At the r²SCAN level, intermetallic BaIrIn (C2/m, monoclinic) shows an In 5p orbital occupancy per atom of 2.4 and a centroid of the occupied In 5p PDOS (EF = 0) of -1.99 eV. At the r²SCAN level, Hf3CoIrCuAl3 (P-6, hexagonal) shows a quadrupole asymmetry parameter for hafnium of 0.08, a cobalt electric field gradient (Vzz) of 8.72 ×10²¹ V/m² and a quadrupole asymmetry parameter for cobalt of 0.00. According to r²SCAN, La2Rh4SnSb3 (lanthanum rhodium tin antimonide) (P-4m2, tetragonal) has a logarithmic derivative of the magnetic moment with respect to volume of 2.26 and a bulk modulus of 123 GPa. At the r²SCAN+U level, In3CrF6 (R-3) shows an indium electric field gradient (Vzz) of 7.67 ×10²¹ V/m², a quadrupole asymmetry parameter for indium of 0.84, an absolute value of the nuclear quadrupole coupling constant of indium of 143 MHz and a highest ν_NQR(In) of 22.4 MHz. At the r²SCAN level, Cu2MnGeS4 (Pmn2_1, orthorhombic) (at 300 K) shows a lattice contribution to the thermal conductivity of 5.7 W/(m K), a lattice contribution to thermal conductivity in the isotopically pure limit of 5.7 W/(m K), a lattice thermal conductivity of a polycrystal with 100 nm grains of 2.7 W/(m K), a lattice contribution to the thermal diffusivity of 2.9 mm²/s, a CV/V of 1.97 MJ/(m³ K) and a heat-capacity-weighted mean anharmonic linewidth relative to frequency (%) of 2.8. According to GGA-PBEsol, YTaB4 (yttrium tantalum boride) (P6/mmm, hexagonal) has a min. optical phonon freq. at Γ (imag. as negative) of 171.3 cm-1, a phonon-induced electrical resistivity parallel to the basal plane at room temperature of 6.400 μΩ·cm, a phonon-limited electrical resistivity ρc at room temperature of 12.44 μΩ·cm, a total EPC strength λ of 0.185 and an electron mean free path (EMFP) at room temperature of 26.36 nm. According to r²SCAN, intermetallic Zr2Co2Au (P4/mbm, tetragonal) has an Im ε_inter at ħω = 0.5 eV of 64, an Im ε_inter at ħω = 0.75 eV of 30, an Im ε_inter at ħω = 1 eV of 30, an Im ε_inter at ħω = 1.25 eV of 31, an Im ε_inter at ħω = 1.5 eV of 26 and an Im ε_inter at ħω = 2 eV of 26. According to perturbation theory (r²SCAN), ordered NaIn0.5Al0.5Sn2 (P2_1, monoclinic) (temperature: 900, bands: hse06, carriers: electrons, doping: 19) has an electronic contribution to the dielectric constant as entered in AMSET of 19.2.